Calculated properties

SevenNet-0 (machine-learned potential) gives VNbLi2S4 in P-6m2 a lowest optical phonon at the zone centre (negative if imaginary) of 44.96 cm⁻¹. r2SCAN meta-GGA gives the tetragonal yttrium dicarbide (110) surface in I4/mmm (terminated by YC2 over YC2) a work function of 2.4 eV. r²SCAN+rVV10 predicts that F-43m SiC(110) on Fd-3m Si(110) has a work of separation of 3.34 J/m², a shortest distance across of 1.88 Å and an interface dipole of -0.10 eV. Stillinger-Weber (force field) gives ZnCd7S7Se in R3m a volume of 25 Å³ per atom.